Simulation summary

Within r2SCAN+U, Br12Tl5U2 [C2/m] is found to have an intraband plasma frequency of 0.24 eV, a square root of the mean-square Fermi velocity of 0.49 ×10⁵ m/s, a ρ·λ of 472 ×10⁻¹⁶ Ω m², a lowest free-carrier plasma energy of 0.03 eV, a ħω_p (max) of 0.41 eV and a figure of merit ρλ along the optimal transport axis of 162 ×10⁻¹⁶ Ω m².

Within DFT (r2SCAN), Nb3RuV8 [R3m] is found to have an intraband plasma frequency of 3.46 eV, a square root of the mean-square Fermi velocity of 3.48 ×10⁵ m/s and a ρ·λ of 15.5 ×10⁻¹⁶ Ω m².

Ca3Zn4Ga2 [C2/m] was studied in DFT (r2SCAN), where its intraband plasma frequency equals 3.90 eV, its square root of the mean-square Fermi velocity equals 5.28 ×10⁵ m/s, its ρ·λ equals 18.6 ×10⁻¹⁶ Ω m², its lowest free-carrier plasma energy equals 3.15 eV, its ħω_p (max) equals 4.60 eV and its figure of merit ρλ along the optimal transport axis equals 14.9 ×10⁻¹⁶ Ω m².

Within r2SCAN+rVV10, BaBi3Cu [Pmn21] is found to have an intraband plasma frequency of 3.82 eV, a square root of the mean-square Fermi velocity of 5.86 ×10⁵ m/s, a ρ·λ of 20.9 ×10⁻¹⁶ Ω m², a lowest free-carrier plasma energy of 3.40 eV, a ħω_p (max) of 4.42 eV and a figure of merit ρλ along the optimal transport axis of 16.6 ×10⁻¹⁶ Ω m².

Within DFT (r2SCAN), AlCrPt2 [P4/mmm] is found to have an intraband plasma frequency of 1.57 eV, a square root of the mean-square Fermi velocity of 2.31 ×10⁵ m/s, a ρ·λ of 54.3 ×10⁻¹⁶ Ω m², a lowest free-carrier plasma energy of 1.54 eV, a ħω_p (max) of 1.61 eV and a figure of merit ρλ along the optimal transport axis of 53.6 ×10⁻¹⁶ Ω m².

BiSe7Sn5 [Cmcm] was studied in r2SCAN+rVV10, where its intraband plasma frequency equals 2.06 eV, its square root of the mean-square Fermi velocity equals 3.38 ×10⁵ m/s, its ρ·λ equals 43.9 ×10⁻¹⁶ Ω m², its lowest free-carrier plasma energy equals 1.62 eV, its ħω_p (max) equals 2.51 eV and its figure of merit ρλ along the optimal transport axis equals 31.6 ×10⁻¹⁶ Ω m².

B2SnTa5 [I4/mcm] was studied in DFT (r2SCAN), where its intraband plasma frequency equals 3.25 eV, its square root of the mean-square Fermi velocity equals 4.35 ×10⁵ m/s, its ρ·λ equals 21.2 ×10⁻¹⁶ Ω m², its lowest free-carrier plasma energy equals 3.16 eV, its ħω_p (max) equals 3.41 eV and its figure of merit ρλ along the optimal transport axis equals 20.3 ×10⁻¹⁶ Ω m².

AuSn3P2 [I4/mmm] was studied in DFT (r2SCAN), where its intraband plasma frequency equals 6.98 eV, its square root of the mean-square Fermi velocity equals 10.4 ×10⁵ m/s, its ρ·λ equals 11.0 ×10⁻¹⁶ Ω m², its lowest free-carrier plasma energy equals 5.80 eV, its ħω_p (max) equals 7.50 eV and its figure of merit ρλ along the optimal transport axis equals 9.86 ×10⁻¹⁶ Ω m².

K2Po5 [C2/m] was studied in r2SCAN+rVV10, where its intraband plasma frequency equals 1.90 eV, its square root of the mean-square Fermi velocity equals 7.78 ×10⁵ m/s, its ρ·λ equals 117 ×10⁻¹⁶ Ω m², its lowest free-carrier plasma energy equals 0.73 eV, its ħω_p (max) equals 2.97 eV and its figure of merit ρλ along the optimal transport axis equals 54.4 ×10⁻¹⁶ Ω m².

InMnV6 [Pm-3] was studied in DFT (r2SCAN), where its intraband plasma frequency equals 2.78 eV, its square root of the mean-square Fermi velocity equals 2.67 ×10⁵ m/s, its ρ·λ equals 18.3 ×10⁻¹⁶ Ω m² and its degree of transport spin polarisation equals -11 %.

WCoNi [Imm2] was studied in DFT (r2SCAN), where its intraband plasma frequency equals 2.53 eV, its square root of the mean-square Fermi velocity equals 3.28 ×10⁵ m/s, its ρ·λ equals 27.7 ×10⁻¹⁶ Ω m², its lowest free-carrier plasma energy equals 2.44 eV, its ħω_p (max) equals 2.62 eV and its figure of merit ρλ along the optimal transport axis equals 24.9 ×10⁻¹⁶ Ω m².

Within DFT (r2SCAN), Mg2PtY [Cmcm] is found to have an intraband plasma frequency of 3.71 eV, a square root of the mean-square Fermi velocity of 4.66 ×10⁵ m/s, a ρ·λ of 18.3 ×10⁻¹⁶ Ω m², a lowest free-carrier plasma energy of 2.82 eV, a ħω_p (max) of 4.49 eV and a figure of merit ρλ along the optimal transport axis of 13.2 ×10⁻¹⁶ Ω m².

Within DFT (r2SCAN), FeGa3Sc2 [P63/mmc] is found to have an intraband plasma frequency of 2.00 eV, a square root of the mean-square Fermi velocity of 2.07 ×10⁵ m/s, a ρ·λ of 27.8 ×10⁻¹⁶ Ω m², a lowest free-carrier plasma energy of 1.99 eV, a ħω_p (max) of 2.00 eV and a figure of merit ρλ along the optimal transport axis of 27.3 ×10⁻¹⁶ Ω m².

AlCuMgPt [F-43m] was studied in DFT (r2SCAN), where its intraband plasma frequency equals 8.07 eV, its square root of the mean-square Fermi velocity equals 11.4 ×10⁵ m/s and its ρ·λ equals 8.64 ×10⁻¹⁶ Ω m².

GeLa2Pt6 [C2/m] was studied in DFT (r2SCAN), where its intraband plasma frequency equals 3.39 eV, its square root of the mean-square Fermi velocity equals 4.63 ×10⁵ m/s, its ρ·λ equals 21.6 ×10⁻¹⁶ Ω m², its lowest free-carrier plasma energy equals 3.08 eV, its ħω_p (max) equals 3.69 eV and its figure of merit ρλ along the optimal transport axis equals 17.4 ×10⁻¹⁶ Ω m².

Hf6PtBi [Pm-3] was studied in DFT (r2SCAN), where its intraband plasma frequency equals 2.31 eV, its square root of the mean-square Fermi velocity equals 2.57 ×10⁵ m/s and its ρ·λ equals 26.9 ×10⁻¹⁶ Ω m².

Y2Rh12P7 [P-3] was studied in DFT (r2SCAN), where its intraband plasma frequency equals 2.31 eV, its square root of the mean-square Fermi velocity equals 2.22 ×10⁵ m/s, its ρ·λ equals 23.6 ×10⁻¹⁶ Ω m², its lowest free-carrier plasma energy equals 1.90 eV, its ħω_p (max) equals 2.97 eV and its figure of merit ρλ along the optimal transport axis equals 14.6 ×10⁻¹⁶ Ω m².

Within DFT (r2SCAN), MoTi [Pmmn] is found to have an intraband plasma frequency of 4.74 eV, a square root of the mean-square Fermi velocity of 3.82 ×10⁵ m/s, a ρ·λ of 9.09 ×10⁻¹⁶ Ω m², a lowest free-carrier plasma energy of 2.80 eV, a ħω_p (max) of 5.74 eV and a figure of merit ρλ along the optimal transport axis of 5.98 ×10⁻¹⁶ Ω m².

C3GaTi2Zr2 [P63/mmc] was studied in DFT (r2SCAN), where its intraband plasma frequency equals 3.23 eV, its square root of the mean-square Fermi velocity equals 5.23 ×10⁵ m/s, its ρ·λ equals 25.0 ×10⁻¹⁶ Ω m², its lowest free-carrier plasma energy equals 1.73 eV, its ħω_p (max) equals 3.76 eV and its figure of merit ρλ along the optimal transport axis equals 18.6 ×10⁻¹⁶ Ω m².

ScAsSe [I4/mmm] was studied in DFT (r2SCAN), where its intraband plasma frequency equals 4.57 eV, its square root of the mean-square Fermi velocity equals 11.7 ×10⁵ m/s, its ρ·λ equals 31.8 ×10⁻¹⁶ Ω m², its lowest free-carrier plasma energy equals 0.62 eV, its ħω_p (max) equals 5.58 eV and its figure of merit ρλ along the optimal transport axis equals 21.5 ×10⁻¹⁶ Ω m².

Cu3Co3Te8 [R-3m] was studied in DFT (r2SCAN), where its intraband plasma frequency equals 3.13 eV, its square root of the mean-square Fermi velocity equals 4.65 ×10⁵ m/s, its ρ·λ equals 24.6 ×10⁻¹⁶ Ω m², its lowest free-carrier plasma energy equals 3.05 eV, its ħω_p (max) equals 3.18 eV and its figure of merit ρλ along the optimal transport axis equals 23.0 ×10⁻¹⁶ Ω m².

InSnZr6 [P-6m2] was studied in DFT (r2SCAN), where its intraband plasma frequency equals 2.57 eV, its square root of the mean-square Fermi velocity equals 3.28 ×10⁵ m/s, its ρ·λ equals 25.8 ×10⁻¹⁶ Ω m², its lowest free-carrier plasma energy equals 1.96 eV, its ħω_p (max) equals 3.49 eV and its figure of merit ρλ along the optimal transport axis equals 14.0 ×10⁻¹⁶ Ω m².

Al3La4Sn [Pmm2] was studied in DFT (r2SCAN), where its intraband plasma frequency equals 1.97 eV, its square root of the mean-square Fermi velocity equals 2.78 ×10⁵ m/s, its ρ·λ equals 37.9 ×10⁻¹⁶ Ω m², its lowest free-carrier plasma energy equals 0.73 eV, its ħω_p (max) equals 3.00 eV and its figure of merit ρλ along the optimal transport axis equals 16.8 ×10⁻¹⁶ Ω m².

Mo2Si [I4/mcm] was studied in DFT (r2SCAN), where its intraband plasma frequency equals 4.65 eV, its square root of the mean-square Fermi velocity equals 4.13 ×10⁵ m/s, its ρ·λ equals 10.3 ×10⁻¹⁶ Ω m², its lowest free-carrier plasma energy equals 3.90 eV, its ħω_p (max) equals 5.86 eV and its figure of merit ρλ along the optimal transport axis equals 6.63 ×10⁻¹⁶ Ω m².

Within DFT (r2SCAN), double perovskite MgO6OsSr2 is found to have an intraband plasma frequency of 1.92 eV, a square root of the mean-square Fermi velocity of 2.25 ×10⁵ m/s, a ρ·λ of 31.3 ×10⁻¹⁶ Ω m², a lowest free-carrier plasma energy of 1.91 eV, a ħω_p (max) of 1.95 eV and a figure of merit ρλ along the optimal transport axis of 31.1 ×10⁻¹⁶ Ω m².

As3Ca2Pd6 [P-62m] was studied in DFT (r2SCAN), where its intraband plasma frequency equals 2.89 eV, its square root of the mean-square Fermi velocity equals 4.99 ×10⁵ m/s, its ρ·λ equals 30.6 ×10⁻¹⁶ Ω m², its lowest free-carrier plasma energy equals 2.63 eV, its ħω_p (max) equals 3.34 eV and its figure of merit ρλ along the optimal transport axis equals 21.3 ×10⁻¹⁶ Ω m².

Within DFT (r2SCAN), In2La [P6/mmm] is found to have an intraband plasma frequency of 4.18 eV, a square root of the mean-square Fermi velocity of 5.97 ×10⁵ m/s, a ρ·λ of 18.0 ×10⁻¹⁶ Ω m², a lowest free-carrier plasma energy of 3.86 eV, a ħω_p (max) of 4.76 eV and a figure of merit ρλ along the optimal transport axis of 14.2 ×10⁻¹⁶ Ω m².

KPRh2Sb [I4mm] was studied in DFT (r2SCAN), where its intraband plasma frequency equals 3.23 eV, its square root of the mean-square Fermi velocity equals 5.79 ×10⁵ m/s, its ρ·λ equals 27.8 ×10⁻¹⁶ Ω m², its lowest free-carrier plasma energy equals 1.11 eV, its ħω_p (max) equals 3.87 eV and its figure of merit ρλ along the optimal transport axis equals 19.3 ×10⁻¹⁶ Ω m².

Ca8RuAg2 [Cm] was studied in DFT (r2SCAN), where its intraband plasma frequency equals 2.51 eV, its square root of the mean-square Fermi velocity equals 3.53 ×10⁵ m/s, its ρ·λ equals 29.1 ×10⁻¹⁶ Ω m², its lowest free-carrier plasma energy equals 2.22 eV, its ħω_p (max) equals 2.67 eV and its figure of merit ρλ along the optimal transport axis equals 24.6 ×10⁻¹⁶ Ω m².

As6TiY5 [C2/m] was studied in DFT (r2SCAN), where its intraband plasma frequency equals 2.70 eV, its square root of the mean-square Fermi velocity equals 5.14 ×10⁵ m/s, its ρ·λ equals 35.5 ×10⁻¹⁶ Ω m², its lowest free-carrier plasma energy equals 2.55 eV, its ħω_p (max) equals 2.89 eV and its figure of merit ρλ along the optimal transport axis equals 31.6 ×10⁻¹⁶ Ω m².

Eu3MnO6 [R-3] was studied in r2SCAN+U, where its intraband plasma frequency equals 0.37 eV, its square root of the mean-square Fermi velocity equals 0.31 ×10⁵ m/s, its ρ·λ equals 122 ×10⁻¹⁶ Ω m², its lowest free-carrier plasma energy equals 0.30 eV, its ħω_p (max) equals 0.40 eV and its figure of merit ρλ along the optimal transport axis equals 108 ×10⁻¹⁶ Ω m².

Ba4In2P [I4/mmm] was studied in DFT (r2SCAN), where its intraband plasma frequency equals 2.99 eV, its square root of the mean-square Fermi velocity equals 4.86 ×10⁵ m/s, its ρ·λ equals 30.9 ×10⁻¹⁶ Ω m², its lowest free-carrier plasma energy equals 1.59 eV, its ħω_p (max) equals 3.48 eV and its figure of merit ρλ along the optimal transport axis equals 23.3 ×10⁻¹⁶ Ω m².